DFT results

According to r²SCAN+rVV10, C8H14O4 in P2_1/c has an effective electron mass in the b direction of 3.7 m_0, an electron effective mass in a direction tilted 8 degrees from the c axis of 7.8 m_0 and an electron effective mass at 8° from the normal to the bc plane of 14 m_0.
According to DFT-r2SCAN, ZnBeS2 in Cm has an effective electron mass at 11° to the ab-plane normal of 0.34 m_0, an effective electron mass in the b direction of 0.47 m_0 and an electron m* at 11° relative to the a axis of 0.50 m_0.
According to DFT-r2SCAN, KBeAcF6 in P2_1/m has an effective electron mass at 14° to the ab-plane normal of 0.52 m_0, an electron m* at 14° relative to the a axis of 0.57 m_0 and an effective electron mass in the b direction of 0.58 m_0.
According to DFT-r2SCAN, ordered In0.125Ga0.875N in Cm has an electron m* at 2° relative to the a axis of 0.16 m_0, an effective electron mass at 2° to the ab-plane normal of 0.18 m_0 and an effective electron mass in the b direction of 0.18 m_0.
According to r²SCAN+rVV10, C18H13Cl2NO2 in P-1 has an electron mass 20° off the [1−10] direction of 4.8 m_0, an electron mass 13° off the [11−1] direction of 10 m_0 and an electron mass 6° off the [111] direction of 27 m_0.
According to DFT-r2SCAN, Tl3Mn2PaS6 in C2/m has an electron effective mass in a direction tilted 8 degrees from the c axis of 0.63 m_0, an electron effective mass at 8° from the normal to the bc plane of 1.2 m_0 and an effective electron mass in the b direction of 1.2 m_0.
At the r²SCAN+rVV10 level, Sc2GeI2 in R-3m shows an ab-plane effective electron mass of 0.32 m_0 and a c-axis electron effective mass of 6.0 m_0.
According to r²SCAN+rVV10, V2O5 in Cmcm has an effective mass of electrons along the crystallographic a axis of 2.0 m_0, a c-axis electron effective mass of 3.3 m_0 and an effective electron mass in the b direction of 39 m_0.